First-principles data

formula & space group & method & remark & result \\
\hline
Ba2 Ca9 Sr1 & #123 & r²SCAN & - & average atomic basin volume of barium from Bader analysis 42.9 Å3; average atomic basin volume of strontium from Bader analysis 32.1 Å3; average atomic basin volume of calcium from Bader analysis 50.6 Å3 \\
La4 Sn1 Te4 & #12 & r²SCAN & doubtful: the gap is so narrow that the bands may be crossed or inverted & calculated minimum direct band gap 0.402 eV \\
monoclinic As$_{2}$Te$_{3}$(201)/h-YInO$_{3}$(10$\bar{1}$0) stack & - & r2SCAN+rVV10 with HSE06 band edges & - & barrier height for holes going from the film to the substrate 1.40 eV; barrier height for electrons going from the substrate to the film -1.51 eV \\
As1 Cr1 O4 & #65 & HSE & - & highest Cr on-site moment magnitude within atom-centered spheres 2.39 μB \\